First-principles data

- anatase titanium dioxide, at 7.5 GPa: GFN1-xTB (tight binding) (remark: doubtful) electron band mass 0.96 mₑ; vs observed: TiO2 (anatase, I41/amd) at ambient pressure: electron mass = 1 m_e (single crystal)
- CaZn2N2 in #164: DFT-LDA electron band mass 0.16 mₑ
- boron nitride in #216, biaxially strained by -2% in the (111) plane: non-SCC DFTB (tight binding) electron band mass 0.47 mₑ
- SnGeO4 in #65: DFT (PBEsol) electron band mass 0.19 mₑ
- GaAl4As3Sb2 in #160: DFT (PBE) electron band mass 0.07 mₑ
- scheelite-type zirconium silicate: DFT (PBE) (remark: doubtful) electron band mass 3.74 mₑ
- cubic BAs in F-43m, +2.4% biaxial strain in the (111) plane, other dimensions held: PBE+D2 electron band mass 0.31 mₑ
- In5P4As in Imm2: DFT (PBE) (remark: doubtful: the gap is so narrow that the bands may be inverted) electron band mass 0.02 mₑ
- delafossite AgInO2 in R-3m: DFT (PBEsol) (remark: doubtful: the gap is so narrow that the bands may be inverted) electron band mass 0.31 mₑ
- cadmium orthosilicate in #139: r2SCAN meta-GGA electron band mass 0.29 mₑ
- antifluorite rubidium sulfide, biaxially strained by +0.8% in the (001) plane: DFT (PBE) electron band mass 0.34 mₑ
- Ba2GeSe2S2 in #11: DFT (PBEsol) electron band mass 0.52 mₑ